At the DFT-LDA level, C10H8Br2Cl2Sb2Pt in P-1 (remark: doubtful: it includes the strain energy of another functional's geometry) shows a formation enthalpy of 0.13 eV atom⁻¹. According to MS1, Nb7Pt in I4/mmm has a formation enthalpy of -0.23 eV atom⁻¹. At the DFT (PBEsol) level, NaBeAs in P4/nmm shows a formation enthalpy of -0.38 eV atom⁻¹. At the r2SCAN meta-GGA level, Zn2Ga2Sn in I4/mmm shows a formation enthalpy of 0.11 eV atom⁻¹. According to HSE06 hybrid DFT, SnSiS2Se2 in C2 has a formation enthalpy of -0.50 eV atom⁻¹. At the r2SCAN meta-GGA level, Cr3Rh7 in C2/m (remark: not the ground state; doubtful: it includes the strain energy of another functional's geometry) shows a formation enthalpy of -0.09 eV atom⁻¹. At the r2SCAN meta-GGA level, Mn3AlAs3 in C2221 shows a formation enthalpy of -0.46 eV atom⁻¹. According to HSE06 hybrid DFT, TlTaS3 in Pnma has a formation enthalpy of -0.90 eV atom⁻¹. At the r²SCAN+rVV10 level, Rb2TlP7 in P1 shows a formation enthalpy of -0.32 eV atom⁻¹. According to SevenNet-l3i5 (machine-learned potential), Ba2TmCu3O6 in P4/mmm has a formation enthalpy of -1.91 eV atom⁻¹. At the MACE-MPA-0 (machine-learned potential) level, CaCdCu4O6 in Pmm2 shows a formation enthalpy of -1.16 eV atom⁻¹. At the r2SCAN meta-GGA level, ScNbGe in P4/nmm (nonmagnetic calculation) shows a formation enthalpy of -0.71 eV atom⁻¹. According to r2SCAN meta-GGA, Mg3ReN4 in Pmn21 has a formation enthalpy of -0.77 eV atom⁻¹. At the r2SCAN meta-GGA level, Ti3Co2Cu in P4/mmm shows a formation enthalpy of -0.28 eV atom⁻¹. According to PET-OMat-S (machine-learned potential), GdSc3In2N6 in P3m1 has a formation enthalpy of -1.14 eV atom⁻¹. At the r2SCAN meta-GGA level, Bi2TiO5 in C2/c shows a formation enthalpy of -2.02 eV atom⁻¹. At the r2SCAN meta-GGA level, Ag2In3 in P-3m1 shows a formation enthalpy of 0.00 eV atom⁻¹. According to r2SCAN meta-GGA, ZrBe2 in P6/mmm has a formation enthalpy of -0.19 eV atom⁻¹. According to r²SCAN+U, MgFeTi(PO4)3 in R3c has a formation enthalpy of -2.65 eV atom⁻¹. According to HSE06 hybrid DFT, BaMg2La in Fm-3m (remark: doubtful: it includes the strain energy of another functional's geometry) has a formation enthalpy of -0.04 eV atom⁻¹. At the DFT (PBEsol) level, Cu2SnS2Se in Imm2 shows a formation enthalpy of -0.34 eV atom⁻¹. At the r2SCAN meta-GGA level, Y2NiOs3Si4 in P-4m2 shows a formation enthalpy of -0.79 eV atom⁻¹. According to r2SCAN meta-GGA, Tc2Fe3Si in I41/amd has a formation enthalpy of -0.09 eV atom⁻¹. According to r²SCAN+rVV10, BaLaCl5 in C2/c has a formation enthalpy of -2.94 eV atom⁻¹.